EAM (force field) run on TiMoCo6 (I4/mmm) finished: volume of the unit cell (16 atoms) = 199.4 Å³
r2SCAN+rVV10 run on Pb8Tb18RuI18 (P-3m1) finished: volume of the unit cell = 1571 Å³, number of formula units Z = 1
DFT (PBE) run on Tm2Co3Ga9 (Cmcm) finished: volume of the unit cell = 876.4 Å³, number of atoms in the cell = 56
TM run on ScNi2In (Fm-3m) finished: volume of the unit cell (Z = 4) = 238.9 Å³, volume per atom = 14.93 Å³
DFT (PBEsol) run on ScCuAg (I4mm) finished: volume of the unit cell (6 atoms) = 97.78 Å³
PET-OMat-S (machine-learned potential) run on CaGe2Te3 (Immm) finished: volume of the unit cell (Z = 2) = 352.8 Å³
DFT (PBEsol) run on RbZnP (P6_3/mmc) finished: volume of the unit cell (6 atoms) = 153.0 Å³
GFN1-xTB (tight binding) run on ordered In0.25Ga0.75As (P-43m) finished: volume of the unit cell = 194.7 Å³, number of atoms in the cell = 8, volume per atom = 24.33 Å³
DFT (PBEsol) run on ordered Cd0.75Hg0.25Se0.25S0.25Te0.5 (P3m1) finished: volume of the unit cell = 243.4 Å³, number of atoms in the cell = 8
DFT (PBEsol) run on Cs2NiF5 (P4/mmm) finished: volume of the unit cell = 163.0 Å³, number of atoms in the cell = 8, volume per atom = 20.38 Å³
DFT (PBEsol) run on HgF2 (mercury difluoride) (Pnma) finished: volume of the unit cell (12 atoms) = 156.3 Å³
DFT (r2SCAN) run on Ta6PtSn (Pm-3) finished: volume of the unit cell (8 atoms) = 143.0 Å³
r2SCAN+U run on NaNiRhCl6 (P-31c) finished: volume of the unit cell (Z = 2) = 400.3 Å³
DFT (r2SCAN) run on MgMn4Al8 (I4/mmm) finished: volume of the unit cell = 393.6 Å³, number of atoms in the cell = 26
DFT (r2SCAN) run on La3AgIn3Ge2 (P-62m) finished: volume of the unit cell = 230.5 Å³, number of formula units Z = 1
MACE-MPA-0 (machine-learned potential) run on Ca4Ni4Si3Ge (R3) finished: volume of the unit cell (hexagonal axes) = 710.2 Å³, number of formula units Z = 3